Q: What does HSE06 with spin–orbit coupling give for n-type carriers in hexagonal Sr(OH)Cl in P6_3mc, #186?
A: The Seebeck coefficient (1e+18 cm⁻³ doping, 900 K) is -523 μV K⁻¹, the Seebeck coefficient (1e+19 cm⁻³ doping, 900 K) is -327 μV K⁻¹ and the Seebeck coefficient (1e+20 cm⁻³ doping, 900 K) is -148 μV K⁻¹.

Task: estimate the r2SCAN meta-GGA result for a neutral vanadium-site vacancy in monoclinic V4As3 in C2/m, #12 (Wyckoff 4i, x = 0.35, y = 0, z = 0.56, vanadium-rich growth).
Answer: defect formation energy 1.3 eV

Task: estimate the r2SCAN meta-GGA result for amorphous Ni34Zr25Ti24P17 (remark: a learned potential made the glass).
Answer: dens. 6.46 g/cm^3

Task: estimate the r2SCAN meta-GGA result for orthorhombic YRh2Ga5 in Immm, #71.
Answer: unscreened Drude plasma energy 4.73 eV, smallest principal Drude plasma energy ħω_p 4.09 eV, lowest plasmon frequency 14.69 eV, LSPR quality factor −ε′/ε″ (λ = 633 nm) 0.14, solar-weighted absorptance of an optically thick sample 40 % and fraction of daylight transmitted by a 10-nm-thick film 24 %

Task: estimate the r2SCAN meta-GGA result for Sr2Zn2Sb2O in P63/mmc.
Answer: ⟨ħω_LO⟩ 28 meV

Task: estimate the r2SCAN+rVV10 result for C14H18Cl2N2Pt in P21/c.
Answer: dNN(H–C) 1.08 Å, dNN(N–C) 1.34 Å, distance between nearest carbon atoms 1.38 Å, dNN(N–Pt) 2.02 Å and dNN(Pt–Cl) 2.31 Å

Q: What does r2SCAN with spin–orbit coupling give for n-type carriers in monoclinic CaAu2(SO4)4 in C2/m, #12 (remark: The electrons are so heavy that they may hop rather than move in bands, which the calculation assumes)?
A: The Seebeck coefficient (1e+18 cm⁻³ doping, 600 K) is -798 μV K⁻¹, the Seebeck coefficient (1e+19 cm⁻³ doping, 600 K) is -600 μV K⁻¹, the Seebeck coefficient (1e+20 cm⁻³ doping, 600 K) is -402 μV K⁻¹ and the Seebeck coefficient (1e+21 cm⁻³ doping, 600 K) is -203 μV K⁻¹.

Task: estimate the r2SCAN meta-GGA result for TiPdGe in P63mc.
Answer: dNN(Pd–Ge) 2.49 Å and dNN(Ti–Pd) 2.69 Å

Task: estimate the r2SCAN meta-GGA result for the InAlP2(001)–Ta2Si interface.
Answer: interfacial energy per unit area (γ_int) 1.03 J/m^2

Task: estimate the r2SCAN meta-GGA result for monoclinic Cd5ZnSe3STe2 in Cm, #8.
Answer: reciprocal of the direction-averaged inverse hole effective mass 0.282 m0, highest Γ-point phonon frequency of the simulation cell 259.2 1/cm and mixing energy relative to Cd5ZnSe4Te2 and Cd5ZnS4Te2 in the Cm structure 1.164 meV atom⁻¹

Task: estimate the r2SCAN+rVV10 result for FeNi3(100) on Fe2B(001).
Answer: interface separation energy 5.35 J/m^2, minimum atom–atom distance between film and substrate 2.14 Å and ΔΦ (FeNi3 relative to Fe2B) -0.698 eV

Task: estimate the r2SCAN meta-GGA result for double perovskite Sr2DySbO6.
Answer: strongest infrared line wavenumber 352 1/cm, IIR of the strongest band 980 km/mol, IR intensity summed over all modes 7693 km/mol and max. polar LO freq. 716 1/cm

Q: What does r2SCAN with HSE06 band edges give for F on O's site in Ba2Ti4O9F2 in C2/m (site 4i at 0.12 0 0.35) (remark: further charges may be stable)?
A: The unpaired electron count at charge +1 is 0.00 and the unpaired electron count at charge 0 is 1.

Task: estimate the r2SCAN meta-GGA result for hexagonal Ti4C2SbAs in P-6m2, #187 (remark: metallic, and in good metals electrons carry most of the heat).
Answer: carrier thermal conductivity LσT at room temperature calculated with PBEsol 25 W m⁻¹ K⁻¹, bulk-to-shear modulus ratio 1.85, longitudinal wave velocity 6.75 km/s, transverse wave speed cT 3.79 km/s, mean acoustic wave velocity 4.21 km/s, characteristic Debye temperature Θ 520 K and minimum lattice thermal conductivity κ_min 1.4 W m⁻¹ K⁻¹

Q: What does HSE06 hybrid DFT give for monoclinic Tl2ZnBr8 in C2/m, #12?
A: The calculated minimum vertical gap between the valence and conduction bands is 2.29 eV, the calculated SOC-corrected band gap is 2.19 eV and the calculated smallest direct gap including spin–orbit coupling (SOC) is 2.19 eV.

Task: estimate the MACE-MPA-0 (machine-learned potential) result for monoclinic Ni2TaPO7 in Cm, #8 (remark: not the ground state).
Answer: frequency of the lowest Γ-point optical mode (negative values denote imaginary frequencies) 87.36 1/cm

Task: estimate the r2SCAN meta-GGA result for trigonal Co2TaO6 in P-31m, #162.
Answer: formation energy from the elements -1.9 eV per atom

Q: What does a dielectric-dependent hybrid with spin–orbit coupling give for KTaO3/Sr0.5Pb0.5Hf0.75Ge0.25O3 on KTaO3(001) (remark: this method failed a lab check: barrier for electrons)?
A: The conduction band offset Ec(Sr0.5Pb0.5Hf0.75Ge0.25O3) − Ec(KTaO3) is 1.354 eV.

Q: What does r2SCAN meta-GGA give for tetragonal Sr2Zn3InSn4 in P-4m2, #115?
A: The mean Bader atomic volume of strontium is 21.4 Å3, the mean Bader atomic volume of zinc is 20.2 Å3, the mean Bader atomic volume of indium is 26.1 Å3 and the mean Bader atomic volume of tin is 32.2 Å3.

Q: What does r2SCAN with spin–orbit coupling give for trigonal Sr3OS2 in P-3m1, #164?
A: The spin splitting of the valence band is 0.00 meV, the spin-splitting coefficient αVB is 0.00 eV Å, the magnitude of the conduction-band spin splitting is 0.00 meV and the conduction-band spin-splitting coefficient α is 0.00 eV Å.

Task: estimate the DD-RSH-CAM result for Br on Te's site in InGa2Te3 in C2/m (site 4i at 0.47 0 0.68).
Answer: (+1/-1) transition level above the valence band 1.14 eV and (+1/-1) transition level below the conduction band 0.66 eV

Q: What does HSE06 hybrid DFT give for rhombohedral Y6WO12 in R-3, #148 ([0001] axis strained uniaxially by -1.2%)?
A: The calculated electronic band gap is 4.7 eV.

Task: estimate the PBEsol+D3(BJ) result for rhombohedral BeTe in R-3m, #166.
Answer: volume per atom 21 Å^3/atom

Task: estimate the r2SCAN meta-GGA result for cubic LiCu3HfS4 in P-43m, #215.
Answer: density of states effective mass for electrons 0.67 m0, electron effective density of states (Nc) at room temperature 1.4e+19 cm^-3, energy separation to the next conduction band 0.23 eV, effective mass (holes) 1.4 m0, mdh* 5.2 m0 and VB effective density of states at room temperature 3e+20 cm^-3